Calculated properties

Q: What does GGA-PBE give for LiSrAl₃N₄ (lithium strontium aluminum nitride) (space group P1̄)?
A: The conventional cell volume (Z = 4) is 422.3 Å³.

Task: estimate the r²SCAN result for Ga₂B₂N₃As (space group R3m).
Answer: unit cell volume (hexagonal axes, Z = 3) 257.3 Å³ and volume per atom 10.72 Å³

Task: estimate the r²SCAN result for the Ta-Mn-Co-Ga compound TaMnCoGa (space group F4̄3m).
Answer: unit cell volume 204.8 Å³, number of atoms in the cell 16 and volume per atom 12.80 Å³

Task: estimate the r²SCAN+rVV10 result for V2Au3P3 (space group C2/m).
Answer: volume of the unit cell 2392 Å³ and number of formula units Z 20

Task: estimate the r²SCAN result for the Sc-Fe-Co-Sn compound ScFeCoSn (space group F4̄3m).
Answer: unit-cell volume 246.2 Å³ and number of formula units Z 4

Task: estimate the r²SCAN result for the Ru-Ir compound Ru₅Ir (space group P6̄2m).
Answer: unit cell volume (Z = 1) 81.61 Å³

Task: estimate the optB88-vdW result for TiMoN2 (space group P4/mmm).
Answer: conventional cell volume (Z = 1) 39.95 Å³ and volume per atom 9.988 Å³

Task: estimate the HSE result for NaCaInF₆ (sodium calcium indium fluoride) (space group P3).
Answer: unit cell volume (9 atoms) 105.9 Å³ and volume per atom 11.76 Å³